hexagonal SrZnOTe (11-20) surface (P6₃mc), 8.3 Å thick film | PBEsol | surface IP: 4.83 eV
monoclinic ordered CuTe₀.₅Se₁.₅ (010) surface (Cc), 11.4 Å thick film | TM | surface IP: 4.70 eV
trigonal LaFeN₂ (lanthanum iron nitride) (P3₁21), (10-10)-oriented surface, N-terminated, with LaFe beneath, from the bulk band edges | r2SCAN | surface IP: 3.83 eV
SeO2 (P212121), (010) surface, ending in Se over O, from the bulk band edges | HSE06 | surface IP: 7.58 eV
tetragonal SrV₄O₉ (strontium vanadium oxide) (P4/n), (111)-oriented surface, terminated by O (out of VO₂), with O (out of VO₂), VO (out of VO₂), O, VO (out of VO₂) and O beneath, from the bulk band edges | r2SCAN+U | surface IP: 6.31 eV
cubic Ca₃AsN (100) surface, terminated by half a plane of Ca₂N, with CaAs beneath, from the bulk band edges | HSE06 | surface IP: 2.44 eV
Cu2GaAlSe4 (I-42m), (001) surface, ending in half a plane of Cu over 2 Se, from the bulk band edges | HSE06 | surface IP: 5.19 eV
insoluble anhydrite (calcium sulfate), (010)-oriented surface, terminated by 2 O, with CaS beneath, from the bulk band edges | r2SCAN | surface IP: 7.67 eV
tetragonal ordered Ge₀.₇₅Si₀.₂₅ (110) surface (I-42d), 11.9 Å layer with hydrogen surface passivation | PBEsol | surface IP: 4.34 eV
SmMn2InSi2O10 (C2), (100) surface | r2SCAN (remark: 4f levels left out) | surface IP: 5.88 eV
tetragonal Cd₂GeTe₄ (100) surface (P-42m) | r2SCAN+rVV10 | surface IP: 4.81 eV
monoclinic LiCaGaN₂ (lithium calcium gallium nitride) (P2₁/c), (010)-oriented surface, LiN-terminated, with CaGaN beneath, from the bulk band edges | HSE06 | surface IP: 3.73 eV
tetragonal AgCu₂PS₄ (001) surface (I-42m), terminated by half a plane of Cu, with 2 S beneath, from the bulk band edges | HSE06 | surface IP: 5.62 eV
orthorhombic LiBa₃Ru₂O₉ (lithium barium ruthenium oxide) (Cmcm), (110)-oriented surface, terminated by Li₀.₅Ba (out of Li₂Ba₂), with O beneath, from the bulk band edges | r2SCAN | surface IP: 3.88 eV
UO2(OH)2 (Cmce), (010) surface, ending in OH over O, from the bulk band edges | HSE06 | surface IP: 7.70 eV
orthorhombic ordered Hg₀.₅Cd₀.₅S (010) surface (Pna2₁), HgCdS₂-terminated, with HgCdS₂ beneath, from the bulk band edges | HSE06 | surface IP: 6.21 eV